compound	space group	theory	net moment per formula unit [μB]
tetragonal RhNi₃	I4/mmm, tetragonal	PBEsol+SOC	2.68